Calculated properties

Ti3MoSi2Ge2 (Pmm2) by SCAN+rVV10 -> heat of formation -0.4 eV per atom
CuRh2Pt (I-4m2) by r2SCAN+SOC -> heat of formation -0.1 eV per atom
CaCoGa (P4/nmm, no. 129) by r²SCAN -> heat of formation -0.3 eV per atom
Pd$_{2}$Au$_{2}$Sn (P3m1, no. 156) by r²SCAN -> heat of formation -0.2 eV per atom
LaNiCuSn$_{2}$ (P4/nmm, no. 129) by r²SCAN -> heat of formation -0.6 eV per atom
Li2PbSiSe3S (Cm) by r²SCAN -> heat of formation -1.0 eV per atom
KLiCu$_{2}$Si$_{4}$O$_{12}$ (C2/m, no. 12) by HSEsol -> heat of formation -2.2 eV per atom
CsThTe$_{2}$Br (P2$_{1}$/m, no. 11) by r2SCAN+rVV10 -> heat of formation -1.6 eV per atom
TiN by HSE06 (remark: doubtful: it includes the strain energy of another functional's geometry) -> heat of formation -1.9 eV per atom [expt.: formation enthalpy = -337.86 kJ/mol (298 K)]
LuAl$_{3}$C$_{3}$ (P6$_{3}$/mmc, no. 194) by r²SCAN -> heat of formation -0.5 eV per atom
Ta$_{5}$WCo$_{6}$ (Immm, no. 71) by SevenNet-l3i5 (machine-learned potential) -> heat of formation -0.1 eV per atom
WGe (P4/nmm) by HSE06 (remark: doubtful: it includes the strain energy of another functional's geometry) -> heat of formation 0.1 eV per atom